| Formula | Space group | Case | Functional | Electronic heat capacity coefficient γ [mJ/(mol K²)] |
|---|---|---|---|---|
| TiIn7 intermetallic | Fm-3m | - | PBEsol+DMFT | 16.144 |
| NiPt3 intermetallic | P4/nmm | - | PBEsol+DMFT | 22.260 |
| LaCoPbN | P4/nmm | - | PBEsol+DMFT | 16.908 |
| ordered Zr0.5Ti0.5Te2 | P2/m | biaxially strained by -2.4% in the (100) plane | PBEsol+DMFT | 2.880 |
| Nb3W4Mo | P4/mmm | -3% uniaxial strain along [110] | PBEsol+DMFT | 9.384 |
| Ru5Co3 | Im-3m | - | PBEsol+DMFT | 192.96 |
| AgCo3CuAl3 intermetallic | P4mm | - | PBEsol+DMFT | 100.56 |
| Pt5Ni intermetallic | - | thin film exposing the (010) face, thickness ~12 Å, Ir replacing the outermost Pt atoms | PBEsol+DMFT | 27.834 |
| Ni2Si | P-62m | - | PBEsol+DMFT | 2.787 |
| Ta2WNbP4 (tantalum tungsten niobium phosphide) | P-6m2 | - | PBEsol+DMFT | 5.784 |
| NbPt3 | P21/m | - | PBEsol+DMFT | 4.424 |
| Co8Ni3 intermetallic | C2/m | - | PBEsol+DMFT | 205.6 |